formula	space group	system	functional	remark	result
NaCoPuCl6	P-31c	-	r²SCAN+U	-	average Bader volume of Na 9.8 Å3; average Bader volume of Co 10.7 Å3; average Bader volume of Pu 20.6 Å3; average Bader volume of Cl 32.1 Å3
AgGeTe4	P21/m	-	r²SCAN+rVV10	-	E_f 0.04 eV atom⁻¹
K2SrThTe4	P2/m	-	HSE06	-	calculated energy band gap 1.95 eV
Ti2Al5	C2/m	-	r²SCAN	-	electron-phonon coupling constant λ 0.305; electronic MFP λ_e (T = 300 K) 5.935 nm
MgBeSn2P4	I-4	-	r²SCAN	-	powder d_eff 39.3 pm/V; max. d_SHG (all polarizations parallel) 53.6 pm/V; Miller δ 0.071 pm/V
Ba2SbBr	R-3m	-	PBE0	-	calculated energy band gap 2.19 eV
Sr2La2CoW2O12	R-3m	-	r²SCAN+U	-	Curie temperature T_C 0.33 K; mean-field estimate of the ordering temperature 0.68 K; Curie–Weiss temperature 0.68 K; bandwidth of spin-wave excitations 0.18 meV
zeta-FeZn13	-	-	r²SCAN	-	total magnetic moment per atom 0.11 μB/atom
Fr2PaAt6	Fm-3m	-	r²SCAN+rVV10	-	size of the spin moment per protactinium atom with spin-orbit interaction included 1.00 Bohr magnetons
alpha-Al2O3	-	vacancy–Zn defect pair (V_O–Zn_Al)	HSE06	-	total magnetic moment in charge state +2 1 Bohr magnetons; total magnetic moment in charge state +1 0 Bohr magnetons; total magnetic moment in charge state 0 1 Bohr magnetons; total magnetic moment in charge state -1 0 Bohr magnetons
Ba3As2S8	P-3m1	-	r²SCAN+rVV10	has imaginary modes; without LO-TO splitting	maximum zone-center phonon frequency (no LO-TO splitting) 459 1/cm
CeAg3Br2Cl6	C2/m	-	r²SCAN+rVV10	-	average Bader volume of Ag 18.2 Å3; average Bader volume of Ce 17.7 Å3; average Bader volume of Br 32.3 Å3; average Bader volume of Cl 28.7 Å3
W7Mo5	C2/m	-	r²SCAN	-	resistivity × MFP, worst axis 9.29 ×10⁻¹⁶ Ω m²
TlAtO3	R3m	-	r²SCAN shifted to the HSE06 gap+SOC	-	calculated absorption onset energy minus bandgap 0.01 eV; energy at which direct absorption first reaches 10 per micrometre 2.71 eV; coefficient of direct absorption for 589 nm light 5.0 per μm; limiting efficiency of a 0.5-micrometre-thick solar cell based on the direct absorption spectrum 33.1 %
Ca2ZnN	Cmcm	-	r²SCAN	-	stiffness matrix element C44 3.6 GPa; stiffness matrix element C55 28.6 GPa; stiffness matrix element C66 27.4 GPa
PdPtCuSn	F-43m	-	r²SCAN	elastically unstable	stiffness matrix element C11 170 GPa; stiffness matrix element C12 177 GPa; stiffness matrix element C44 72.2 GPa
C8H18Cl3O5Pr	P-1	-	r²SCAN+rVV10	-	splitting of the top two valence bands 0.05 eV
FeNi5	P-62m	-	PBEsol	without LO-TO splitting	maximum zone-center phonon frequency (no LO-TO splitting) 309 1/cm
AlPSe3S	P1	-	r²SCAN	signs depend on the cell's orientation	second-order nonlinear coefficient d14 29.0 pm/V; second-order nonlinear coefficient d22 -10.5 pm/V; second-order nonlinear coefficient d31 -9.77 pm/V; second-order nonlinear coefficient d32 8.19 pm/V; second-order nonlinear coefficient d11 -7.26 pm/V; second-order nonlinear coefficient d13 -6.29 pm/V
PdAuCu	I4mm	-	r²SCAN	-	E_f -0.12 eV atom⁻¹
Sr3BN3	P4/mmm	temperature: 900, bands: hse06, carriers: electrons, doping: 19	strained cells' levels (r²SCAN, without spin-orbit coupling)	-	conduction-band deformation potential 1.2 eV
MgZnPt2O6	R3	-	B3PW91	-	calculated energy band gap 2.85 eV
β-Li3TaO4	-	-	r²SCAN	-	modulus of elasticity in shear 65 GPa; Young's modulus 161 GPa
Sr2YAlAg2Se6	Cm	-	PBEsol	-	ρ 5.714 g/cc; average nearest-neighbor distance ⟨d_NN⟩ 2.694 Å; unit-cell edge length a 17.46 Å; lattice constant b 3.979 Å; c lattice constant 8.458 Å; angle between the a and c axes of the conventional cell 104.0 deg
Pd7Cu2	C2/m	-	MACE-MPA-0 (machine-learned potential)	-	bulk modulus 144 GPa
(110)-oriented chalcopyrite CdSiP2 surface	-	-	the study of adsorption in HSE06 (starting from r²SCAN+rVV10's structures)	-	HSE06 ΔE_ads(O) 0.33 eV; HSE06 ΔE_ads(S) -0.06 eV; E_ads(O) − E_ads(S) (HSE06) 0.38 eV
W4CuAl3	P3m1	-	r²SCAN	-	ρ 12.00 g/cc; average nearest-neighbor distance ⟨d_NN⟩ 2.703 Å; unit-cell edge length a 2.793 Å; c lattice constant 18.03 Å; average nearest-neighbor distance at the 12-coordinate W site 2.812 Å
MgZnSi2P4	I-4	-	r²SCAN	-	κ_L along the highest-κ direction at room temperature (r2SCAN, BTE) 19.52 W/m·K
VPd3	Pm-3m	+1.5% uniaxial strain along [001]	r²SCAN+SOC	doubtful: the cells may be in different spin or electronic states, so their differences needn't come from the stated change	total magnetic moment per atom 0.35 μB/atom
Rb2Se3	Cmc21	-	r²SCAN+SOC	The undoped crystal's own electrons and holes change the coefficient by 10 μV/K or more up to 10¹⁹ per cm³ at 900 K, and the second set's often at heavier doping and lower temperature too. Those values, of which some even have their sign reversed, hang on the gap, and on giving electrons and holes the same relaxation time. r2SCAN usually makes a gap too narrow. HSE06 gives these bands a gap of 1.55 eV	σ/τ (undoped, 600 K) 0.0010 ×10¹⁸ per Ω m s; σ/τ (undoped, 900 K) 0.041 ×10¹⁸ per Ω m s
N2H9InP2O8	Fdd2	-	r²SCAN	has imaginary modes	high-frequency dielectric constant ε_∞ 2.64; refractive index n 1.62; n_max − n_min 0.017; below-gap reflectance 0.056; α_el 16.6 Å³ per formula unit; largest ω_LO among the polar modes 3374 1/cm
tetragonal Si3Ge(112) [diamond structure (110)] grown on cubic praseodymium nitride (100)	-	-	r²SCAN+rVV10 with HSE06 band edges	4f levels left out	band offset VBM(Si3Ge) − VBM(PrN) 0.51 eV; band offset CBM(Si3Ge) − CBM(PrN) 0.92 eV